{"compound": "ZrO2: monoclinic ZrO2 with 2 Al and 1 O added, and 2 Zr removed, in charge state −1, structure 028a07", "method": "DFT (r2SCAN)", "energy relative to the starting structure [eV]": -0.47}
{"compound": "Si: silicon with 1 In and 2 Si added, in charge state +2, structure 366eca", "method": "DFT (r2SCAN)", "energy relative to the starting structure [eV]": -1.40}
{"compound": "Al2O3: α-Al2O3 with 4 N added and 2 O removed, in charge state −2, structure a47340", "method": "PBEsol", "energy relative to the starting structure [eV]": -2.43}
{"compound": "SiC: 4H-SiC with 4 C added and 1 Si removed, in charge state −2, structure 28525c", "method": "PBEsol", "energy relative to the starting structure [eV]": 0.00}
{"compound": "HfO2: monoclinic HfO2 with 1 C and 2 N added, and 2 O removed, structure d1d0f7", "method": "PBEsol", "energy relative to the starting structure [eV]": 0.12}
{"compound": "MoS2: monolayer MoS2 with 1 Mo, 1 N and 2 O added, and 2 S removed, structure 80e487", "method": "DFT (r2SCAN)", "energy relative to the starting structure [eV]": 0.06}
{"compound": "In2O3: In2O3 with 1 Ga, 1 O and 1 H added, and 1 In removed, in charge state +1, structure 4b1d72", "method": "DFT (r2SCAN)", "energy relative to the starting structure [eV]": -0.46}
{"compound": "InP: InP with 1 Mg, 1 P and 1 Zn added, and 2 In removed, in charge state −1, structure e94a65", "method": "PBEsol", "energy relative to the starting structure [eV]": -1.65}
{"compound": "MoSe2: monolayer MoSe2 with 3 H added and 2 Se removed, structure 2d6da5", "method": "PBEsol", "energy relative to the starting structure [eV]": -3.21}
{"compound": "Cu: the Cu(111) surface with 2 Si and 2 H added, structure 0e8fc9", "method": "PBEsol", "energy relative to the starting structure [eV]": -1.40}
{"compound": "C: diamond with 1 S, 2 Si and 1 H added, and 3 C removed, in charge state −1, structure 2de378", "method": "PBEsol", "energy relative to the starting structure [eV]": -5.84}
{"compound": "Ru: the Ru(0001) surface with 1 Cl, 1 O and 2 H added, structure 914c99", "method": "PBEsol", "energy relative to the starting structure [eV]": -0.36}
{"compound": "SiO2: α-quartz with 1 Al and 1 H added, and 2 O and 1 Si removed, in charge state +2, structure 74e4de", "method": "PBEsol", "energy relative to the starting structure [eV]": -2.08}